Calculated properties

compound & method & remark & result & lab value \\
\hline
HfRu (100) [Pm$\bar{3}$m] on top of strontium metaantimonate (10$\bar{1}$2) [P$\bar{3}$1m] & r²SCAN+rVV10 & this method failed a lab check: work of separation & W$_{sep}$ 4.56 J m⁻² & - \\
indium (001) [I4/mmm] on top of lead polonide (100) [Fm$\bar{3}$m] & r²SCAN+rVV10 & this method failed a lab check: work of separation & W$_{sep}$ 0.590 J m⁻² & - \\
PtIn$_{2}$ (110) [Fm$\bar{3}$m] on top of niobium diantimonide (001) [C2/m] & r²SCAN+rVV10 & - & W$_{sep}$ 2.11 J m⁻²; minimum distance across the interface d$_{min}$ 2.68 Å; contact potential difference Φ(PtIn$_{2}$) − Φ(NbSb$_{2}$) 0.76 eV & - \\
sodium tetrafluoroaluminate (010) [Cmcm] on top of tantalum oxynitride (100) [P2$_{1}$/c] & r²SCAN+rVV10 & - & W$_{sep}$ 0.49 J m⁻²; minimum distance across the interface d$_{min}$ 2.31 Å; dipole-induced potential shift at the interface -0.11 eV & - \\
CuAl (001) [C2/m] on top of BST50 (110) [I4mm] [perovskite (100)] & r²SCAN+rVV10 & this method failed a lab check: work of separation & W$_{sep}$ 2.26 J m⁻² & - \\
copper zinc germanium selenide (101) [I$\bar{4}$2m] on top of cadmium selenide (110) [F$\bar{4}$3m] & r²SCAN+rVV10 & - & W$_{sep}$ 0.69 J m⁻²; minimum distance across the interface d$_{min}$ 2.31 Å; dipole-induced potential shift at the interface 0.25 eV & - \\
PtCoO$_{2}$ (0001) [R$\bar{3}$m] on top of Ca$_{3}$SnO (110) [Pm$\bar{3}$m] & r²SCAN+rVV10 & this method failed a lab check: work of separation & W$_{sep}$ 3.77 J m⁻² & - \\
Cu(001) on ZrO2(111) (baddeleyite structure) & r²SCAN+rVV10 & this method failed a lab check: a work of adhesion's change between two substrates & W$_{sep}$ 1.09 J m⁻²; metal–substrate work of adhesion W$_{a}$ (not exceeding 2σ_metal) 1.09 J m⁻²; θ$_{c}$ 117 deg & Cu on ZrO2: work of adhesion = 0.65 J/m² (liquid metal) \\